Simulation summary

TiYSi [P4/nmm] / optB86b-vdW / unit-cell volume (Z = 2): 121.7 Å³
Mo / r²SCAN / cell volume (2 atoms): 31.29 Å³
ZrGeSi [C2/c] / PET-OMat-S (machine-learned potential) / cell volume (Z = 4): 210.6 Å³ / volume per atom: 17.55 Å³
Zn3Au2 [Fdd2] / r²SCAN / unit cell volume: 615.0 Å³ / number of atoms in the cell: 40 / volume per atom: 15.37 Å³
TlGeS3 [P-31m] / PET-OMAD-S+D3(BJ) (machine-learned potential) / volume of the conventional unit cell: 212.7 Å³ / number of atoms in the cell: 10
InYN2 [Pna21] / HSE / volume of the conventional unit cell (Z = 4): 265.3 Å³
Pb3Si2C [I-4m2] / GGA-PBE / conventional cell volume: 320.5 Å³ / number of formula units Z: 2
Sn2Cd2MgO5 [Cm] / GGA-PBEsol / conventional cell volume: 309.4 Å³ / number of formula units Z: 2
Rh4VMg3 [Im-3m] / r²SCAN / unit-cell volume (16 atoms): 226.9 Å³
wurtzite-stannite MgCu2SiS4 / r²SCAN / unit-cell volume (16 atoms): 298.1 Å³ / volume per atom: 18.63 Å³
ZrHf2N2 [P2/m] / PET-MAD-S 1.6 (machine-learned potential) / unit cell volume: 141.1 Å³ / number of formula units Z: 2 / volume per atom: 14.11 Å³
ScH2Br [P-6m2] / r²SCAN / unit-cell volume (Z = 4): 217.8 Å³
C15 ZrZn2 [Fd-3m] / HSE / volume of the conventional unit cell: 406.3 Å³ / number of atoms in the cell: 24
Al3AgTl2Si3O12 [P63] / r²SCAN / unit cell volume (42 atoms): 627.5 Å³
SnAl13Co2 [Amm2] / GGA-PBE / cell volume V: 516.7 Å³ / number of formula units Z: 2 / volume per atom: 16.15 Å³
Li2ZnI4 [Pnma] / r2SCAN+rVV10 / unit-cell volume (Z = 4): 868.3 Å³
AgYEu2Se4 [Cmmm] / r²SCAN / volume of the conventional unit cell: 427.0 Å³ / number of atoms in the cell: 16
CoNiK2H6 [P-3m1] / r²SCAN / cell volume (Z = 1): 123.7 Å³ / volume per atom: 12.37 Å³
agricolaite (K4UO11C3) / HSE / volume of the unit cell (76 atoms): 1180 Å³ / volume per atom: 15.52 Å³
La2InCuSi2 [P-6m2] / r²SCAN / cell volume V (Z = 1): 142.1 Å³ / volume per atom: 23.68 Å³
RbBr2Cl [P4/mmm] / PET-MAD-S 1.6 (machine-learned potential) / cell volume: 172.8 Å³ / number of formula units Z: 1
KSe8 [I4/mmm] / mBEEF / cell volume: 670.8 Å³ / number of formula units Z: 2
Pt2CsSe3 [R-3m] / BLYP / unit cell volume (hexagonal axes, Z = 6): 1118 Å³
P2SSe2 [R-3m] / r2SCAN+D3(BJ) / unit-cell volume (hexagonal axes, 15 atoms): 296.2 Å³
Al2Na2Te3S [P1] / r2SCAN+rVV10 / unit cell volume: 231.9 Å³ / number of formula units Z: 1
PtZrSi2 [Pmc21] / GGA-PBEsol / unit cell volume: 129.6 Å³ / number of atoms in the cell: 8
SrSbS2F [P21/m] / r2SCAN+rVV10 / cell volume V: 218.1 Å³ / number of formula units Z: 2
ScYBr6 [R3] / r2SCAN+D4 / cell volume V (hexagonal axes): 789.1 Å³ / number of formula units Z: 3
Ga2C2ON4 [P1] / r2SCAN+rVV10 / volume of the unit cell: 1025 Å³ / number of atoms in the cell: 72
Mo6Ge2P [P-62m] / GGA-PBEsol / cell volume V (Z = 1): 131.1 Å³ / volume per atom: 14.57 Å³
FeNbGe2 [Pbam] / r²SCAN / conventional cell volume (Z = 12): 705.1 Å³ / volume per atom: 14.69 Å³
Tl3Ag5Te4 [Pm] / GGA-PBE / cell volume V: 355.7 Å³ / number of formula units Z: 1